triclinic C₈H₇N₃O₃S (P1̄) by r2SCAN+rVV10 shifted to the HSE06 gap → E_onset (direct absorption, α = 1/μm) 4.16 eV, calculated offset of the absorption onset above the band gap 0.09 eV, E_onset (direct absorption, α = 10/μm) 4.68 eV, α at 589 nm (direct transitions only) 0.00 per μm, photovoltaic efficiency limit of a 0.5 μm film from direct optical transitions 0.0 %
Gd2O3 (R-3c) by r2SCAN shifted to the HSE06 gap → E_onset (direct absorption, α = 1/μm) 5.83 eV, calculated offset of the absorption onset above the band gap 0.28 eV, E_onset (direct absorption, α = 10/μm) 6.02 eV, α at 589 nm (direct transitions only) 0.00 per μm, photovoltaic efficiency limit of a 0.5 μm film from direct optical transitions 0.0 %
orthorhombic TiO₂ (Pnma) by r2SCAN shifted to the HSE06 gap → E_onset (direct absorption, α = 1/μm) 4.57 eV, calculated offset of the absorption onset above the band gap 0.15 eV, E_onset (direct absorption, α = 10/μm) 4.95 eV, α at 589 nm (direct transitions only) 0.00 per μm, photovoltaic efficiency limit of a 0.5 μm film from direct optical transitions 0.0 %
tetragonal K₂PaBr₂Cl₄ (I4/mmm) by r2SCAN+rVV10 shifted to the HSE06 gap → E_onset (direct absorption, α = 1/μm) 4.46 eV, calculated offset of the absorption onset above the band gap 1.13 eV, E_onset (direct absorption, α = 10/μm) 6.64 eV, α at 589 nm (direct transitions only) 0.00 per μm, photovoltaic efficiency limit of a 0.5 μm film from direct optical transitions 0.0 %
triclinic CsIn₂MoF₈ (P1̄) by r2SCAN+U shifted to the HSE06 gap → E_onset (direct absorption, α = 1/μm) 3.81 eV, calculated offset of the absorption onset above the band gap 0.24 eV, E_onset (direct absorption, α = 10/μm) 4.52 eV, α at 589 nm (direct transitions only) 0.00 per μm, photovoltaic efficiency limit of a 0.5 μm film from direct optical transitions 0.5 %
trigonal TlSrGaF₆ (P312) by r2SCAN shifted to the HSE06 gap → E_onset (direct absorption, α = 1/μm) 6.36 eV, calculated offset of the absorption onset above the band gap 0.17 eV, E_onset (direct absorption, α = 10/μm) 6.47 eV, α at 589 nm (direct transitions only) 0.00 per μm, photovoltaic efficiency limit of a 0.5 μm film from direct optical transitions 0.0 %
trigonal Cs₃Tl(SeO₃)₂ (P3̄m1) by r2SCAN shifted to the HSE06 gap + SOC → E_onset (direct absorption, α = 1/μm) 3.62 eV, calculated offset of the absorption onset above the band gap 0.05 eV, E_onset (direct absorption, α = 10/μm) 4.55 eV, α at 589 nm (direct transitions only) 0.00 per μm, photovoltaic efficiency limit of a 0.5 μm film from direct optical transitions 0.8 %
monoclinic K₂Cd(SeCN)₄·2H₂O (C2/c) by r2SCAN+rVV10 shifted to the HSE06 gap → E_onset (direct absorption, α = 1/μm) 4.33 eV, calculated offset of the absorption onset above the band gap 0.32 eV, E_onset (direct absorption, α = 10/μm) 4.49 eV, α at 589 nm (direct transitions only) 0.00 per μm, photovoltaic efficiency limit of a 0.5 μm film from direct optical transitions 0.0 %
tetragonal Na₇O₂Br₃ (I4/mmm) by r2SCAN shifted to the HSE06 gap → E_onset (direct absorption, α = 1/μm) 3.45 eV, calculated offset of the absorption onset above the band gap 0.04 eV, E_onset (direct absorption, α = 10/μm) 5.50 eV, α at 589 nm (direct transitions only) 0.00 per μm, photovoltaic efficiency limit of a 0.5 μm film from direct optical transitions 1.4 %
rhombohedral HgNiF₆ (R3̄) by r2SCAN+U shifted to the HSE06 gap → E_onset (direct absorption, α = 1/μm) 3.40 eV, calculated offset of the absorption onset above the band gap 0.06 eV, E_onset (direct absorption, α = 10/μm) 3.57 eV, α at 589 nm (direct transitions only) 0.00 per μm, photovoltaic efficiency limit of a 0.5 μm film from direct optical transitions 1.7 %
monoclinic La₂YScO₆ (P2₁/c) by r2SCAN shifted to the HSE06 gap → E_onset (direct absorption, α = 1/μm) 6.24 eV, calculated offset of the absorption onset above the band gap 0.14 eV, E_onset (direct absorption, α = 10/μm) 6.52 eV, α at 589 nm (direct transitions only) 0.00 per μm, photovoltaic efficiency limit of a 0.5 μm film from direct optical transitions 0.0 %
C12H14N4S2 (P-1) by r2SCAN+rVV10 shifted to the HSE06 gap → E_onset (direct absorption, α = 1/μm) 3.91 eV, calculated offset of the absorption onset above the band gap 0.10 eV, E_onset (direct absorption, α = 10/μm) 4.64 eV, α at 589 nm (direct transitions only) 0.00 per μm, photovoltaic efficiency limit of a 0.5 μm film from direct optical transitions 0.1 %
orthorhombic YTa₃O₉ (Pnma) by r2SCAN shifted to the HSE06 gap → E_onset (direct absorption, α = 1/μm) 4.74 eV, calculated offset of the absorption onset above the band gap 0.43 eV, E_onset (direct absorption, α = 10/μm) 5.12 eV, α at 589 nm (direct transitions only) 0.00 per μm, photovoltaic efficiency limit of a 0.5 μm film from direct optical transitions 0.0 %
Na2HTeSO5F3 (P21/c) by r2SCAN shifted to the HSE06 gap → E_onset (direct absorption, α = 1/μm) 5.70 eV, calculated offset of the absorption onset above the band gap 0.13 eV, E_onset (direct absorption, α = 10/μm) 6.03 eV, α at 589 nm (direct transitions only) 0.00 per μm, photovoltaic efficiency limit of a 0.5 μm film from direct optical transitions 0.0 %
triclinic BiMgO(AsO₄) (P1̄) by r2SCAN shifted to the HSE06 gap → E_onset (direct absorption, α = 1/μm) 5.13 eV, calculated offset of the absorption onset above the band gap 0.28 eV, E_onset (direct absorption, α = 10/μm) 5.50 eV, α at 589 nm (direct transitions only) 0.00 per μm, photovoltaic efficiency limit of a 0.5 μm film from direct optical transitions 0.0 %
monoclinic Rb₂UO₂Cl₄ (C2/m) by r2SCAN+rVV10 shifted to the HSE06 gap → E_onset (direct absorption, α = 1/μm) 4.21 eV, calculated offset of the absorption onset above the band gap 0.16 eV, E_onset (direct absorption, α = 10/μm) 4.34 eV, α at 589 nm (direct transitions only) 0.00 per μm, photovoltaic efficiency limit of a 0.5 μm film from direct optical transitions 0.0 %
triclinic Na₆Mo₁₀O₃₃ (P1̄) by r2SCAN shifted to the HSE06 gap → E_onset (direct absorption, α = 1/μm) 4.51 eV, calculated offset of the absorption onset above the band gap 0.12 eV, E_onset (direct absorption, α = 10/μm) 4.81 eV, α at 589 nm (direct transitions only) 0.00 per μm, photovoltaic efficiency limit of a 0.5 μm film from direct optical transitions 0.0 %
monoclinic Ca₂(BO₃)Cl (P2₁/c) by r2SCAN shifted to the HSE06 gap → E_onset (direct absorption, α = 1/μm) 7.07 eV, calculated offset of the absorption onset above the band gap 0.73 eV, E_onset (direct absorption, α = 10/μm) 7.80 eV, α at 589 nm (direct transitions only) 0.00 per μm, photovoltaic efficiency limit of a 0.5 μm film from direct optical transitions 0.0 %
Rb2LiBrF6 (Pmmn) by r2SCAN shifted to the HSE06 gap → E_onset (direct absorption, α = 1/μm) 5.38 eV, calculated offset of the absorption onset above the band gap 0.34 eV, E_onset (direct absorption, α = 10/μm) 5.72 eV, α at 589 nm (direct transitions only) 0.00 per μm, photovoltaic efficiency limit of a 0.5 μm film from direct optical transitions 0.0 %
monoclinic NaGe(CO₃)(PO₄) (P2₁/m) by r2SCAN shifted to the HSE06 gap → E_onset (direct absorption, α = 1/μm) 6.88 eV, calculated offset of the absorption onset above the band gap 0.50 eV, E_onset (direct absorption, α = 10/μm) 7.82 eV, α at 589 nm (direct transitions only) 0.00 per μm, photovoltaic efficiency limit of a 0.5 μm film from direct optical transitions 0.0 %
tetragonal Rb₃Ca₂F₇ (I4/mmm) by r2SCAN shifted to the HSE06 gap → E_onset (direct absorption, α = 1/μm) 8.31 eV, calculated offset of the absorption onset above the band gap 0.10 eV, E_onset (direct absorption, α = 10/μm) 9.71 eV, α at 589 nm (direct transitions only) 0.00 per μm, photovoltaic efficiency limit of a 0.5 μm film from direct optical transitions 0.0 %
orthorhombic UO₂Br (Cmcm) by r2SCAN+rVV10 shifted to the HSE06 gap → E_onset (direct absorption, α = 1/μm) 3.22 eV, calculated offset of the absorption onset above the band gap 0.25 eV, E_onset (direct absorption, α = 10/μm) 4.09 eV, α at 589 nm (direct transitions only) 0.00 per μm, photovoltaic efficiency limit of a 0.5 μm film from direct optical transitions 3.2 %
monoclinic MgAl₄O₇ (C2/c) by r2SCAN shifted to the HSE06 gap → E_onset (direct absorption, α = 1/μm) 6.31 eV, calculated offset of the absorption onset above the band gap 0.13 eV, E_onset (direct absorption, α = 10/μm) 7.56 eV, α at 589 nm (direct transitions only) 0.00 per μm, photovoltaic efficiency limit of a 0.5 μm film from direct optical transitions 0.0 %
triclinic MnPO₃F·2H₂O (P1̄) by r2SCAN+U+rVV10 shifted to the HSE06 gap → E_onset (direct absorption, α = 1/μm) 6.47 eV, calculated offset of the absorption onset above the band gap 1.09 eV, E_onset (direct absorption, α = 10/μm) 8.31 eV, α at 589 nm (direct transitions only) 0.00 per μm, photovoltaic efficiency limit of a 0.5 μm film from direct optical transitions 0.0 %